{"compound": "CdHg2MgS4", "space_group": "I-42m", "method": "DFT-r2SCAN", "implicit (volume expansion) part of the temperature derivative of the energy gap at 300 K [meV/K]": -0.03, "implicit (lattice dilation) part of the zero-point bandgap correction [meV]": -12, "implicit (lattice dilation) shift of Eg at 300 K from its static-lattice value [meV]": -16}
{"compound": "ordered Mg0.25Zn0.75S", "space_group": "P-43m", "method": "DFT-r2SCAN", "dE_g/dT at 300 K [meV/K]": -0.57, "zero-point renormalisation (ZPR) of Eg [meV]": -151, "band gap renormalization at 300 K [meV]": -258, "ΔEg (0 K → 300 K) [meV]": -107, "mean optical dielectric constant": 5.00}
{"compound": "IrN2 (iridium dinitride)", "space_group": "P21/c", "method": "DFT-r2SCAN", "implicit (volume expansion) part of the temperature derivative of the energy gap at 300 K [meV/K]": -0.02, "implicit (lattice dilation) part of the zero-point bandgap correction [meV]": -10, "implicit (lattice dilation) shift of Eg at 300 K from its static-lattice value [meV]": -14}
{"compound": "chalcopyrite Ga0.5Al0.5As", "method": "DFT-r2SCAN", "fixed-lattice el-ph contribution to dE_g/dT at 300 K [meV/K]": -0.39, "explicit (electron-phonon) part of the zero-point shift of Eg [meV]": -65, "constant-volume vibrational band-gap renormalisation at 300 K [meV]": -146}
{"compound": "monoclinic cobalt diarsenide", "method": "DFT-r2SCAN", "remark": "By 300 K the gap moves by over half of itself, which is too much for a theory of second order", "dE_g/dT at 300 K [meV/K]": -0.34, "zero-point renormalisation (ZPR) of Eg [meV]": -63, "band gap renormalization at 300 K [meV]": -129, "ΔEg (0 K → 300 K) [meV]": -66, "mean optical dielectric constant": 27.40}
{"compound": "SrAl2S4 (strontium thioaluminate)", "space_group": "Cccm", "method": "DFT-r2SCAN", "dE_g/dT at 300 K [meV/K]": -0.66, "zero-point renormalisation (ZPR) of Eg [meV]": -206, "band gap renormalization at 300 K [meV]": -330, "ΔEg (0 K → 300 K) [meV]": -124, "mean optical dielectric constant": 4.20}
{"compound": "PtS (platinum monosulfide)", "space_group": "P42/m", "method": "DFT-r2SCAN", "fixed-lattice el-ph contribution to dE_g/dT at 300 K [meV/K]": -0.15, "explicit (electron-phonon) part of the zero-point shift of Eg [meV]": -24, "constant-volume vibrational band-gap renormalisation at 300 K [meV]": -55}
{"compound": "zinc-blende CdS", "space_group": "F-43m", "method": "DFT-r2SCAN", "implicit (volume expansion) part of the temperature derivative of the energy gap at 300 K [meV/K]": -0.03, "implicit (lattice dilation) part of the zero-point bandgap correction [meV]": -10, "implicit (lattice dilation) shift of Eg at 300 K from its static-lattice value [meV]": -12}
{"compound": "GaCdON", "space_group": "Pca21", "method": "DFT-r2SCAN", "dE_g/dT at 300 K [meV/K]": -0.37, "zero-point renormalisation (ZPR) of Eg [meV]": -179, "band gap renormalization at 300 K [meV]": -243, "ΔEg (0 K → 300 K) [meV]": -64, "mean optical dielectric constant": 5.70}